At the PBEsol+DMFT level, the zirconium titanium nitride ZrTi5N6 in P-3m1 shows a γ of 13.40 mJ/(mol K²).